Calculated properties

double perovskite Cs2KBiF6
functional: DFT-PBE
mass density: 4.47 g/cm3
formation energy ΔE_cp relative to the most competing phases: -34 meV/atom
cohesive energy per atom: 3.84 eV per atom

CaBr2 (R-3m)
functional: r²SCAN+rVV10
mass density: 3.44 g/cm3
formation energy ΔE_cp relative to the most competing phases: -857 meV/atom
cohesive energy per atom: 4.02 eV per atom
measured: CaBr2 (Pnnm): density 3.35 g/cm³ (298 K), cohesive energy 257.3 kcal/mol

K2PdP2 (Cmcm)
functional: r²SCAN+rVV10
mass density: 3.41 g/cm3
formation energy ΔE_cp relative to the most competing phases: 198 meV/atom
cohesive energy per atom: 3.10 eV per atom
DOS at E_F: 0.53 per eV per atom
measured: density 3.142 g/cm³ (K2PdAs2 type, X-ray)

KBa2BiO (Cmcm)
functional: DFT-r2SCAN
mass density: 5.52 g/cm3
formation energy ΔE_cp relative to the most competing phases: -1 meV/atom
cohesive energy per atom: 3.68 eV per atom

PbSnTe4 (P-3m1)
functional: r²SCAN+rVV10
mass density: 7.05 g/cm3
formation energy ΔE_cp relative to the most competing phases: 52 meV/atom
cohesive energy per atom: 2.97 eV per atom
DOS at E_F: 0.46 per eV per atom

BaMg2Au2 (I4/mmm)
functional: DFT-PBE
mass density: 7.46 g/cm3
formation energy ΔE_cp relative to the most competing phases: -32 meV/atom
cohesive energy per atom: 2.83 eV per atom
DOS at E_F: 0.46 per eV per atom

Cs3AuO (P63/mmc)
functional: DFT-r2SCAN
mass density: 5.38 g/cm3
formation energy ΔE_cp relative to the most competing phases: -21 meV/atom
cohesive energy per atom: 2.51 eV per atom

LiScZrO4 (Imma)
functional: DFT-r2SCAN
mass density: 3.90 g/cm3
formation energy ΔE_cp relative to the most competing phases: 91 meV/atom
cohesive energy per atom: 6.61 eV per atom

ThVN3 (Pnma)
functional: DFT-PBE
mass density: 9.25 g/cm3
formation energy ΔE_cp relative to the most competing phases: -7 meV/atom
cohesive energy per atom: 6.71 eV per atom
DOS at E_F: 0.11 per eV per atom

TaMn (R-3m)
functional: DFT-r2SCAN
mass density: 12.93 g/cm3
formation energy ΔE_cp relative to the most competing phases: 63 meV/atom
cohesive energy per atom: 5.66 eV per atom
DOS at E_F: 0.83 per eV per atom

Li3SiO3F (Cmc2_1)
functional: DFT-r2SCAN
mass density: 2.47 g/cm3
formation energy ΔE_cp relative to the most competing phases: 18 meV/atom
cohesive energy per atom: 5.18 eV per atom

Bi2O2(CN2) (Cmce)
functional: r²SCAN+rVV10
mass density: 8.49 g/cm3
formation energy ΔE_cp relative to the most competing phases: 127 meV/atom
cohesive energy per atom: 4.59 eV per atom

sodium metaplumbate (Immm)
functional: DFT-r2SCAN
mass density: 6.60 g/cm3
formation energy ΔE_cp relative to the most competing phases: 56 meV/atom
cohesive energy per atom: 3.69 eV per atom

L12 TiCo3 (Pm-3m)
functional: DFT-r2SCAN
mass density: 8.08 g/cm3
cohesive energy per atom: 4.88 eV per atom
DOS at E_F: 0.85 per eV per atom

LiCdSb (F-43m)
functional: r²SCAN+rVV10
mass density: 5.57 g/cm3
cohesive energy per atom: 2.29 eV per atom

Rb2NaNiF6 (I4/mmm)
functional: r²SCAN+U
mass density: 4.21 g/cm3
formation energy ΔE_cp relative to the most competing phases: -20 meV/atom